formula, space group, functional, result
Pd2LiH2, #164, linear response in PBEsol, electron-phonon coupling strength 0.28
Ta2PbS2, #187, r²SCAN+rVV10, average volume per atom 21.1 A^3/atom